Calculated properties

Q: What does DFT (r2SCAN) give for Ba2SrGa2Si2 in Immm?
A: The C44 is 20.9 GPa, the C55 is 17.3 GPa and the C66 is 36.1 GPa.